SevenNet-l3i5 (machine-learned potential) run on KInH₂O₂ (#6) (remark: doubtful: it relaxed to a cell whose proportions differ from the given one's by over 8%) finished: unit cell volume (6 atoms) = 87.48 Å³
DFT-PBEsol run on ZrAg6Al (P4/mmm) finished: conventional cell volume = 138.3 Å³, number of atoms in the cell = 8
DFT-PBEsol run on Ba2YTaO6 (Fm-3m) finished: cell volume = 599.3 Å³, number of atoms in the cell = 40, volume per atom = 14.98 Å³
mBEEF run on Sr₂Sn₄Te₅S (#12) finished: volume of the conventional unit cell = 788.3 Å³, number of formula units Z = 2
DFT-HSE06 run on Ti₄SbN₂S (#187) finished: unit cell volume (8 atoms) = 104.5 Å³
DFT-r2SCAN run on lanthanum oxyorthosilicate (La₂SiO₅) (#36) finished: cell volume (Z = 4) = 465.9 Å³
DFT-HSE06 run on TiCu₃ (#221) (remark: doubtful) finished: volume of the conventional unit cell = 54.33 Å³, number of atoms in the cell = 4
PET-OMat-S (machine-learned potential) run on SnGeSeTe (Cm) finished: conventional cell volume = 457.9 Å³, number of atoms in the cell = 16, volume per atom = 28.62 Å³
r2SCAN-L run on Zr₃Ti₃Ga₂ (#187) finished: unit cell volume = 148.2 Å³, number of formula units Z = 1, volume per atom = 18.53 Å³
MACE-MPA-0 (machine-learned potential) run on PtPdNi2Si4 (Pm) finished: cell volume V = 108.3 Å³, number of formula units Z = 1
LAK run on Sr2LuFeO6 (Fm-3m) finished: unit-cell volume = 520.3 Å³, number of formula units Z = 4
DFT-PBEsol run on Zr2V3Mo2 (R-3m) finished: cell volume (hexagonal axes) = 332.0 Å³, number of formula units Z = 3
DFT-r2SCAN run on SnPtS₃Se (#46) finished: conventional cell volume (24 atoms) = 553.7 Å³
DFT-PBEsol run on tetragonal SnTiO3 (P4mm) finished: volume of the unit cell = 64.63 Å³, number of formula units Z = 1, volume per atom = 12.93 Å³
DFT-r2SCAN run on Ag₈V₇ReF₄₈ (#148) finished: unit cell volume (hexagonal axes, 192 atoms) = 2700 Å³, volume per atom = 14.06 Å³
DFT-HSE06 run on MgOsO₄ (#13) finished: unit-cell volume (12 atoms) = 129.9 Å³
DFT-PBEsol run on ordered Ba₀.₁₂₅Sr₀.₈₇₅Pb₂ (#6) finished: volume of the unit cell (24 atoms) = 789.3 Å³
rev-vdW-DF2 run on rock-salt HfN (Fm-3m) finished: cell volume (8 atoms) = 91.37 Å³
DFT (LDA) run on SnGeS₂ (#123) finished: conventional cell volume = 85.08 Å³, number of formula units Z = 1, volume per atom = 21.27 Å³
r2SCAN+U run on CaNiO3 (R-3c) finished: cell volume V (hexagonal axes) = 309.0 Å³, number of formula units Z = 6, volume per atom = 10.30 Å³
DFT-r2SCAN run on V₅RuGe₂ (#115) finished: unit-cell volume = 105.4 Å³, number of atoms in the cell = 8
DFT-PBE run on Zn₄Sn₃GeO₁₂ (#8) finished: unit cell volume = 661.0 Å³, number of formula units Z = 2, volume per atom = 16.52 Å³
DFT-PBEsol run on CaPd₃Be₂ (#191) finished: unit cell volume (Z = 1) = 88.26 Å³
PBE+U run on Tl₂MnO₃ (#62) finished: conventional cell volume = 386.6 Å³, number of formula units Z = 4
DFT-r2SCAN run on YNiSn (#62) finished: unit-cell volume = 243.0 Å³, number of formula units Z = 4, volume per atom = 20.25 Å³
DFT-HSE06 run on Ni6Al2O9 (R-3) finished: cell volume (hexagonal axes) = 467.2 Å³, number of formula units Z = 3, volume per atom = 9.160 Å³
vdW-DF-cx run on SnP4S7 (P-3m1) finished: unit cell volume = 222.0 Å³, number of formula units Z = 1, volume per atom = 18.50 Å³
HSE12 run on K₂Li₂ZrSe₄ (#12) finished: volume of the unit cell (18 atoms) = 439.8 Å³, volume per atom = 24.43 Å³
DFT-PBEsol run on MoFeB₂ (#62) finished: volume of the unit cell (16 atoms) = 144.9 Å³
rev-vdW-DF2 run on Sn₂PtSe₆ (#12) finished: volume of the conventional unit cell = 437.8 Å³, number of formula units Z = 2
DFT-r2SCAN run on NaAgAl2S2Te2 (C2) finished: unit cell volume (Z = 2) = 420.4 Å³
PET-OMat-S (machine-learned potential) run on PdNiAuZn (P4222) finished: unit cell volume = 230.4 Å³, number of formula units Z = 4